Compound; Symmetry; Method; Absorption cross section per unit volume of a small sphere in water from 400 to 700 nm [μm²/μm³]; Absorption cross section per unit volume of a small sphere in water from 700 to 1350 nm [μm²/μm³]
Zr2NiGeSi; C2/m, No. 12; r2SCAN; 13; 5.0
Sc2Cu7; R-3m, No. 166; r2SCAN; 23; 4.5